DFT results

formula, space group, system, theory, result
"NbSe2(0001) [P63/mmc]/Ti2AlN(0001) [P63/mmc] interface, fit 3", -, -, r²SCAN+rVV10, interfacial work of separation 2.93 J m-2; closest atomic contact across the interface 2.45 angstrom; work function difference (film minus the substrate) 0.827 eV
NdBr3, Cmcm, at 300 K, r²SCAN+rVV10, v_median of heat carriers along the axis of largest κ 1.6 km/s; median lifetime of phonons carrying heat along the best-conducting direction 8.1 ps
HfTa3N6, "P21/m, monoclinic", -, r2SCAN, EFG tensor eigenvalue Vzz for Hf 4.40 ×10²¹ V/m²; quadrupole asymmetry parameter for hafnium 0.34; magnitude of the Hf quadrupole coupling constant 359 MHz; highest zero-field quadrupole resonance frequency of the Hf nuclei 76.0 MHz
La2MgO2Se2, P-4m2, at 300 K, r2SCAN, grain-interior phonon thermal conductivity parallel to a at 100 nm grain size 6.8 W/m·K; lattice contribution to the thermal conductivity along b within one grain of size 100 nm 6.8 W/m·K; grain-interior phonon thermal conductivity parallel to c at 100 nm grain size 1.4 W/m·K
La4Pt3Ga16, P4/mmm, -, r2SCAN, calculated electronic band gap Eg with SOC included 0.00 eV
Ru4Rh7Pt, "P-1, triclinic", -, r2SCAN, number of 4d electrons per ruthenium atom in filled states 7.1; occupied Ru 4d band center relative to the Fermi level -3.10 eV; number of 4d electrons per rhodium atom in filled states 8.1; occupied Rh 4d band center relative to the Fermi level -3.21 eV; number of 5d electrons per platinum atom in filled states 8.8; occupied Pt 5d band center relative to the Fermi level -4.05 eV
Cs3EuCu4(SO4)8, "P1, triclinic", -, r²SCAN+U, net magnetization 0.29 Bohr magnetons per atom
RbAgVTe3, "P21/m, monoclinic", -, r²SCAN+rVV10, average volume of rubidium atoms by Bader partitioning 28.3 Å³; average volume of silver atoms by Bader partitioning 20.7 Å³; average volume of vanadium atoms by Bader partitioning 11.9 Å³; average volume of tellurium atoms by Bader partitioning 38.9 Å³